DFT results

MnCrTi(PO4)3 (space group R3c) (at 300 K) was studied in r2SCAN+U, where its frequency at which the normalised accumulated lattice thermal conductivity for 100 nm crystallites reaches 50% equals 76 1/cm and its frequency at which the normalised accumulated lattice thermal conductivity for 100 nm crystallites reaches 90% equals 225 1/cm.